With hybrid DFT (HSE06), we obtain for tetragonal Au1 Pd1 Sc2 (P4/mmm, no. 123) a C13 of 91.70 GPa, a C33 of 158.4 GPa, a C44 of 45.77 GPa, a Hill-averaged Poisson ratio of 0.335, a longitudinal wave velocity of the polycrystalline aggregate of 4.445 km/s and a polycrystalline shear wave velocity of 2.213 km/s.

With DFT (PBEsol), we obtain for tetragonal N2 Ta1 Zn1 (P4/mmm, no. 123) a C13 of 185.5 GPa, a C33 of 517.8 GPa, a C44 of 107.8 GPa, a ħω_p (directional average) of 6.336 eV, an unscreened plasma energy in the basal plane of 6.721 eV and a Drude plasma energy ħω_p along the c axis of 5.486 eV.

Calculations on tetragonal Al1 Cr6 Si1 (P4/mmm, no. 123) with DFT (r2SCAN) (remark: doubtful) yield a C13 of 62.68 GPa, a C33 of 249.9 GPa, a C44 of 106.1 GPa, a maximum local spin moment of 2.436 μB, a Hill-averaged Poisson ratio of 0.189 and a longitudinal wave velocity of the polycrystalline aggregate of 6.401 km/s.

With DFT (r2SCAN), we obtain for trigonal Co1 H6 K1 Zn1 (P312, no. 149) a C13 of 16.42 GPa, a C33 of 54.40 GPa, a C44 of 11.95 GPa, a Hill-averaged Poisson ratio of 0.285, a longitudinal wave velocity of the polycrystalline aggregate of 4.849 km/s and a polycrystalline shear wave velocity of 2.658 km/s.

With DFT (PBEsol), we obtain for rhombohedral Ba2 Cu1 Ni1 (R3m, no. 160) a C13 of 7.08 GPa, a C33 of 25.00 GPa, a C44 of 2.74 GPa, a ħω_p (directional average) of 3.243 eV, an unscreened plasma energy in the basal plane of 3.334 eV and a Drude plasma energy ħω_p along the c axis of 3.052 eV.

Calculations on ScBr3 (P63/m) with DFT (PBEsol) yield a C13 of 4.64 GPa, a C33 of 98.88 GPa, a C44 of 5.49 GPa and a Hill-averaged Poisson ratio of 0.216.

With DFT (PBEsol), we obtain for rhombohedral Ni2 Si1 Sr1 (R-3m, no. 166) a C13 of 31.73 GPa, a C33 of 127.5 GPa, a C44 of 18.09 GPa, a ħω_p (directional average) of 5.543 eV, an unscreened plasma energy in the basal plane of 6.654 eV and a Drude plasma energy ħω_p along the c axis of 1.900 eV.

With HSE06+D3(BJ), we obtain for rhombohedral H1 I1 O1 Zr1 (R-3m, no. 166) a C13 of 16.08 GPa, a C33 of 80.58 GPa, a C44 of 14.83 GPa and a Hill-averaged Poisson ratio of 0.260.

With vdW-DF-cx, we obtain for Mg2AuAlTe4 (I-42m) a C13 of 37.35 GPa, a C33 of 52.61 GPa, a C44 of 16.41 GPa, a Hill-averaged Poisson ratio of 0.372, a longitudinal wave velocity of the polycrystalline aggregate of 3.402 km/s and a polycrystalline shear wave velocity of 1.536 km/s.